First-principles data

crystal, space group, functional, result
ordered TiGa0.5Al0.5, Fm-3m, DFT-PBEsol, E_form -0.30 eV atom⁻¹
Li2ZrTeO6, R3, DFT (r2SCAN), bulk modulus K 134 GPa
S2Sn, R-3m, r2SCAN+rVV10 and r2SCAN, dimensionless Fröhlich coupling strength for electrons 1.06; electron polaron binding energy 39 meV; valence-band Fröhlich constant 1.60; polaron binding energy for holes 61 meV; hole effective mass including the polaron correction 1.6 mₑ; mean energy of the longitudinal polar phonons 37 meV
Ca2Mg3Ag2, C2/m, DFT (r2SCAN), C46 0.6 GPa